Calculated properties

CsNaSiF6 (P312) was studied in DFT-r2SCAN, where its conduction-band effective mass equals 0.62 m0.

BAl$_4$NAs$_4$ (No. 44) was studied in DFT-r2SCAN, where its average volume per atom equals 18.6 A^3/atom.

CaIr$_2$GaSi (No. 129) was studied in DFT-PBEsol, where its average volume per atom equals 17.0 A^3/atom.

Fr$_2$LiDyI$_6$ (No. 225) was studied in DFT-HSE06 (remark: 4f levels left out), where its computed minimum vertical gap between the valence and conduction bands equals 4.07 eV, its computed band gap with SOC equals 3.81 eV and its computed minimum direct band gap with spin-orbit coupling equals 3.81 eV.

F incorporated on the O sublattice in matlockite-type neodymium oxychloride (at the chemical potential limit most favorable to the defect) was studied in r2SCAN with HSE06 band edges, where its formation energy (charge +1, Fermi level at VBM) equals -4.79 eV, its formation energy (charge 0, Fermi level at VBM) equals 0.82 eV, its formation energy (charge -1, Fermi level at VBM) equals 6.82 eV, its formation energy (charge -2, Fermi level at VBM) equals 13.20 eV and its formation energy (charge -3, Fermi level at VBM) equals 19.78 eV.

Zr on Sc's site in ScInS3 (Cmc21) was studied in r2SCAN+rVV10 with HSE06 band edges, where its spectral width of the emission at room temperature (h⁺ capture, initial q = 0) equals 0.28 eV.

CeMnAsO (No. 129) was studied in DFT-r2SCAN, where its energy above hull (E$_{hull}$) equals 0.0 meV/atom, its cohesive energy per atom equals 5.37 eV/atom and its theoretical density equals 6.40 g/cc.

A neutral Au-on-Ga antisite in Mg$_3$Pd$_2$AuGa$_3$ (No. 189) (27 atoms/cell) was studied in DFT-HSE06, where its D(E) averaged from about 0.4 eV below to about 0.4 eV above E$_F$ equals 0.279 states/eV per atom.

K$_2$PtS$_2$ (No. 71) (ε$_{biax}$ = +3% in the (010) plane, all other strains zero) was studied in DFT-HSE06, where its computed lowest direct bandgap equals 2.940 eV.

RaLaCl$_4$ (No. 15) was studied in r2SCAN+rVV10, where its average Bader volume per Ra atom equals 30.4 Å³, its average Bader volume per La atom equals 21.9 Å³ and its average Bader volume per Cl atom equals 31.5 Å³.

Experimentally, KAlP2O7 (P21/c) has a density of 2.927 g/cm³ (monoclinic, calculated from X-ray cell). Within DFT-r2SCAN, KAlP$_2$O$_7$ (No. 14) is found to have an energy above hull (E$_{hull}$) of 0.0 meV/atom, a cohesive energy per atom of 5.55 eV/atom and a theoretical density of 2.91 g/cc.

Within r2SCAN+D3(BJ), Hf3S3SeTe2 (P31m) (+3.38% shear strain between [11-20] and [0001]) is found to have a strain energy of 0.790 meV/atom and a shearing stress of 0.274 GPa.

Within DFT-HSE06, Fe on Li's site in Li4GeO4 (Cmcm) (site 8g at 0.15 0.27 0.25) is found to have an ε(2+/1+) − E$_v$ of 1.55 eV, an E$_c$ − ε(2+/1+) of 4.64 eV, an ε(1+/0) − E$_v$ of 4.87 eV, a donor ionization energy (1+/0) of 1.32 eV, an acceptor ionization energy (0/1−) of 5.76 eV and an E$_c$ − ε(0/1−) of 0.44 eV.

Zn$_2$PN$_3$ (No. 36) (temperature: 300) was studied in DFT-r2SCAN, where its c-axis phonon thermal conductivity κ$_{ph}$ at room temperature (Boltzmann transport equation, r²SCAN meta-GGA) equals 34.01 W/(m·K).

Within DFT-r2SCAN, Ti$_2$TaNi$_9$ (No. 123) is found to have a Fermi-level DOS including spin-orbit effects of 0.79 per eV per atom and an E$_{coh}$ with spin-orbit coupling of 5.18 eV/atom.

BaScPt (No. 129) was studied in r2SCAN+rVV10, where its real part of the dielectric constant at a wavelength of 633 nm equals -4.6 and its imaginary part of the dielectric constant at a wavelength of 633 nm equals 13.